Simulation summary

[a learned potential, on a structure that the potential relaxed and DFT didn't] Zr₆N₂H in P-31m: volume by a learned potential, on a structure that it relaxed and DFT didn't = 16.05 Å³ per atom, formation energy by a learned potential, on a structure that it relaxed and DFT didn't = -0.940 eV per atom, energy above rivals by a learned potential, on a structure that it relaxed and DFT didn't = 61 meV per atom
[a learned potential, on a structure that the potential relaxed and DFT didn't] Cs₂Cu₃SbF₁₁ in Cm: volume by a learned potential, on a structure that it relaxed and DFT didn't = 16.42 Å³ per atom, formation energy by a learned potential, on a structure that it relaxed and DFT didn't = -2.298 eV per atom, energy above rivals by a learned potential, on a structure that it relaxed and DFT didn't = 22 meV per atom
[a learned potential, on a structure that the potential relaxed and DFT didn't] LiCaB10 in Cmmm: volume by a learned potential, on a structure that it relaxed and DFT didn't = 9.34 Å³ per atom, formation energy by a learned potential, on a structure that it relaxed and DFT didn't = -0.231 eV per atom, energy above rivals by a learned potential, on a structure that it relaxed and DFT didn't = 111 meV per atom